First-principles data

- Ba5AgAu2 (space group I4/mcm): r²SCAN E_f -0.46 eV/atom
- Cs2CuFeCl6 (space group I4/mmm): r²SCAN+U+rVV10 E_f -1.54 eV/atom
- LuBi(BO3)2 (space group R-3): r²SCAN E_f -2.64 eV/atom
- CoNiCu (space group P4mm): optB88-vdW (remark: doubtful: it includes the strain energy of another functional's geometry) E_f 0.11 eV/atom
- SrZnGa2S5 (space group P1): r²SCAN E_f -1.23 eV/atom
- NbNiCd (space group F-43m): HSE (remark: doubtful: it includes the strain energy of another functional's geometry) E_f 0.34 eV/atom
- Li4SrSb2 (space group R-3m): BEEF-vdW E_f -0.77 eV/atom
- ordered W0.75Mo0.25Te2 (space group P-6m2): r²SCAN+rVV10 E_f -0.14 eV/atom
- MoOsIrPt (space group P2/m): LDA E_f -0.16 eV/atom
- Ca2MgS3 (space group P-3m1): PET-MAD-S 1.6 (machine-learned potential) E_f -2.21 eV/atom
- NiSiTe (space group Pbca): r²SCAN E_f -0.18 eV/atom
- Si2Sn (space group P4/nmm): LDA E_f 0.26 eV/atom
- Ti3C2 (space group Fddd): r²SCAN E_f -0.90 eV/atom
- Rb2PbMgF6 (space group Fm-3m): r²SCAN E_f -3.10 eV/atom
- Mg4GaGe3 (space group Pmm2): r²SCAN E_f -0.14 eV/atom
- BiAlO3 (space group R-3): HSE06+D3(BJ) E_f -2.15 eV/atom